Simulation summary

Calculations on CsNaMoCl6 [P312] (+2.4% biaxial strain in the (0001) plane, other dimensions held) with PBEsol+DMFT yield a largest lasting moment of a d shell in the paramagnet of 1.863 μB and a largest instantaneous moment of a d shell of 2.254 μB.
With PBEsol+DMFT, we obtain for RhHf [Pm-3m] a largest lasting moment of a d shell in the paramagnet of 0.075 μB, a largest instantaneous moment of a d shell of 1.229 μB and a mass enhancement of the quasiparticles of 1.070.
With PBEsol+DMFT, we obtain for CoAl₆Ge₂ [P6̄] (-4.5% uniaxial strain along [11-20]) a largest lasting moment of a d shell in the paramagnet of 0.072 μB, a largest instantaneous moment of a d shell of 1.299 μB and a mass enhancement of the quasiparticles of 1.066.
With PBEsol+DMFT, we obtain for MnFeCo₆Ga₄ [Cmmm] (1 + 1 superlattice) a largest lasting moment of a d shell in the paramagnet of 3.383 μB and a largest instantaneous moment of a d shell of 3.577 μB.
Calculations on VTa₂SiC₄ [R3m] with PBEsol+DMFT yield a largest lasting moment of a d shell in the paramagnet of 0.227 μB, a largest instantaneous moment of a d shell of 1.764 μB and a mass enhancement of the quasiparticles of 1.131.
Calculations on HfNb₅C₃N₃ [P3m1] with PBEsol+DMFT yield a largest lasting moment of a d shell in the paramagnet of 0.097 μB, a largest instantaneous moment of a d shell of 1.654 μB and a mass enhancement of the quasiparticles of 1.063.
Calculations on TiTa₂Si₂ [P4/mbm] with PBEsol+DMFT yield a largest lasting moment of a d shell in the paramagnet of 0.048 μB, a largest instantaneous moment of a d shell of 1.592 μB and a mass enhancement of the quasiparticles of 1.070.
Calculations on a neutral vacant Cr site (6-fold site) in CuCr₅Se₈ [I4̄m2] (28-atom cell) with PBEsol+DMFT yield a largest lasting moment of a d shell in the paramagnet of 3.780 μB and a largest instantaneous moment of a d shell of 3.957 μB.